Computed values

Q: What does DFT (r2SCAN) give for La3In3AlGe2 in P-62m?
A: The La 5d PDOS at EF (states/eV/La atom) is 0.58, the La 4f PDOS at EF (states/eV/La atom) is 0.075, the In 5s PDOS at EF (states/eV/In atom) is 0.062, the In 5p PDOS at EF (states/eV/In atom) is 0.15, the Al 3p PDOS at EF (states/eV/Al atom) is 0.13 and the Ge 4s PDOS at EF (states/eV/Ge atom) is 0.031.

Q: What does hybrid DFT (HSE06) give for Rb2CuAuI6 in I4/mmm (remark: doubtful: two programs disagree under PBEsol)?
A: The computed band-gap energy is 1.5 eV.